Computed values

Formula; Space group; Functional; Total magnetic moment [μB per formula unit]
Ti₂BeSi₂; P4/mbm; r²SCAN; 0.00
LaNi; Cmcm; r²SCAN+rVV10; 0.00
magnesium tin nitride; Pmc2₁; HSE; 0.00
BaEu₂(BO₃)₂; Cm; r²SCAN; 14.00